Calculations on TlGdW2O8 (I-4) with DFT-r2SCAN (remark: the magnetic order is undecided) yield a net moment per formula unit of 7.00 μB.

With DFT-r2SCAN, we obtain for Mn4Ni2PdCu9 (P4/mmm) a magnetic moment per formula unit of 0.00 μB.

With r2SCAN+rVV10, we obtain for MnNi4Si6 (I-42m) (remark: another spin order may be lower) a total spin moment of 3.99 μB per formula unit.

Calculations on ZnGa3Al4 (P4/mmm) with DFT-r2SCAN yield a total magnetic moment per formula unit of 0.00 μB.

With DFT-r2SCAN, we obtain for Na2GeO2Te (Cc) a total spin moment of 0.00 μB/formula unit.

With DFT-r2SCAN, we obtain for LiZr3Te6 (P-3m1) a net magnetic moment of 0.00 μB/formula unit.

With r2SCAN+U, we obtain for NaV2O4 (C2/c) (remark: the magnetic order is undecided) a total magnetic moment per formula unit of 3.00 μB.

Calculations on Co5Ir2 (C2/m) with BEEF-vdW yield a net moment of 6.95 μB/formula unit.

Calculations on CuMoF6 (P-1) with r2SCAN+U yield a magnetic moment of 1.00 μB/formula unit.

With SCAN, we obtain for MnSb2 (I4/mcm) (remark: other calculations of this phase find no net moment) a net magnetic moment of 3.50 μB/formula unit.

Calculations on Sr3NiGe5 (P-62m) with DFT-PBEsol yield a magnetic moment of 0.00 μB per formula unit.

With r2SCAN+rVV10, we obtain for CsBaBi (F-43m) a magnetic moment of 0.00 μB/formula unit.

Calculations on FeSn2 (Fddd) with DFT-r2SCAN yield a total magnetic moment of 2.33 μB/formula unit.

Calculations on MgZrFe4 (F-43m) with SCAN yield a net moment per formula unit of 8.10 μB.

With DFT-PBEsol, we obtain for SrCoTeO2 (P4/mmm) a net moment per formula unit of 0.00 μB.

Calculations on P2O5 (Pmn21) with r2SCAN+rVV10 yield a total spin moment of 0.00 μB per formula unit.

With DFT-r2SCAN, we obtain for HfCoGe (P-62m) a net moment of 0.00 μB per formula unit.

Calculations on CsPd3S4 (P6/mmm) with DFT-r2SCAN (remark: the magnetic order is undecided) yield a magnetic moment per formula unit of 1.00 μB.

With DFT-r2SCAN, we obtain for Ca2CuZn2P3 (P63/mmc) a total magnetic moment of 0.00 μB per formula unit.

Calculations on Fe5Ge7 (I4mm) with DFT-PBEsol (remark: another spin order may be lower) yield a magnetic moment of 5.07 μB/formula unit.

With DFT-r2SCAN, we obtain for Cu2W2O7 (P21/c) a net moment per formula unit of 0.00 μB.

Calculations on Sc2Zr3C2O4 (P-3m1) with DFT-r2SCAN yield a magnetic moment per formula unit of 0.00 μB.

Calculations on Li3GaF6 (P21/c) with r2SCAN+D4 yield a net magnetic moment of 0.00 μB per formula unit.

With r2SCAN+rVV10, we obtain for Bi2Ge3Te6 (R-3m) a magnetic moment per formula unit of 0.00 μB.

Calculations on MoSi2O6 (C2/c) with r2SCAN+U yield a total magnetic moment per formula unit of 2.00 μB.

With DFT-r2SCAN, we obtain for BaNiAs (Pnma) a total magnetic moment of 0.00 μB per formula unit.

With DFT-r2SCAN, we obtain for Ti4OS7 (P21/m) a net moment of 0.00 μB/formula unit.

With DFT-r2SCAN, we obtain for NaTl2LuF6 (Pmma) a total spin moment of 0.00 μB per formula unit.

With DFT-r2SCAN, we obtain for α-BaB2O4 a magnetic moment per formula unit of 0.00 μB.

With DFT-r2SCAN, we obtain for Co2Pt2SiGe (Pm) (remark: another spin order may be lower) a net magnetic moment of 2.45 μB/formula unit.

Calculations on Nd2Ni2GeSi (P-6m2) with HISS (remark: another spin order may be lower) yield a magnetic moment of 7.49 μB per formula unit.

With DFT-r2SCAN, we obtain for Y2Pt3Ge5 (Cmc21) a total magnetic moment of 0.00 μB/formula unit.